Simulation summary

According to PET-OMat-S (machine-learned potential), a neutral Pb interstitial in Pb4S3Se (Pmmm) (32-atom cell, from the pure elements) (remark: doubtful: it includes the strain energy of another functional's geometry) has an E_f of 2.94 eV.
According to HSE06 with spin–orbit coupling, holes in TaTe4 (P4/mcc) has a thermopower S with 1e+18 carriers/cm³ at 600 K of -8 uV/K, a thermopower S with 1e+19 carriers/cm³ at 600 K of -8 uV/K, a thermopower S with 1e+20 carriers/cm³ at 600 K of -8 uV/K and a thermopower S with 1e+21 carriers/cm³ at 600 K of -9 uV/K.
According to HSE, a C dopant on an O site paired with a P dopant on a Si site in α-quartz silica (P3221, No. 154) (remark: C_O–P_Si(-1) is lower with its parts further apart) has a binding energy ((C(O)-P(Si))⁻ formed from C(O)²⁻ + P(Si)⁺, energy released on pairing) of 3.10 eV.
At the r²SCAN level, trigonal K2FeS2F (P-3m1, No. 164) shows a magnetization M of 0.00 μB/atom.
According to r2SCAN+D3(BJ)-ATM, Na2SnCl5F (Cm) has a static dielectric constant of 6.3.
At the r²SCAN level, orthorhombic ScHf5Zr2 (Fmm2, No. 42) shows a real part ε1 of the complex permittivity for 633 nm light of 5.9 and an imaginary part of the dielectric constant at a wavelength of 633 nm of 26.
According to r²SCAN, tetragonal ScMgPd14 (P4/mmm, No. 123) has a 3d orbital population per Sc atom (occupied states) of 1.7, an occupied Sc 3d band centre relative to EF of -2.76 eV, a 4d orbital population per Pd atom (occupied states) of 9.3 and an occupied Pd 4d band centre relative to EF of -2.54 eV.
At the r²SCAN level, monoclinic MgInF5 (C2/c, No. 15) shows a rigidity modulus of 41.8 GPa, a Young's modulus of elasticity of 109 GPa, a ν of 0.31, a density ρ of 4.25 g/cm^3, a bulk modulus of 94.0 GPa and a universal anisotropy factor AU of 2.4.